DFT results

Cd<sub>3</sub>Hg<sub>2</sub>S<sub>5</sub> in I-4m2, #119 by Stillinger-Weber (force field) -> cell volume 499.1 Å³, number of formula units Z 2
C22H26O4 in P-1 by r2SCAN+rVV10 -> cell volume 459.7 Å³, number of atoms in the cell 52
Hf3Ru2Ga2 in I4/mmm by DFT (r2SCAN) -> cell volume 242.6 Å³, number of atoms in the cell 14, volume per atom 17.33 Å³
Mn<sub>2</sub>OTe in P3m1, #156 by RPBE -> cell volume (4 atoms) 81.61 Å³, volume per atom 20.40 Å³